Simulation summary

UFeBa₂O₆ (Fm-3m) by r2SCAN+U → average Bader charge of Ba 1.59 e, average Bader charge of Fe 1.94 e, average Bader charge of U 2.72 e, average Bader charge of O -1.30 e
NiCeCl₆ (P-31m) by r2SCAN+U+rVV10 → average Bader charge of Ce 2.19 e, average Bader charge of Ni 1.14 e, average Bader charge of Cl -0.56 e
Al₄AgPtSr₂ (Amm2) by DFT-r2SCAN → average Bader charge of Sr 1.34 e, average Bader charge of Pt -3.89 e, average Bader charge of Ag -2.38 e, average Bader charge of Al 0.90 e
ZnAg₃F₈ (Cm) by DFT-r2SCAN → average Bader charge of Ag 1.28 e, average Bader charge of Zn 1.53 e, average Bader charge of F -0.67 e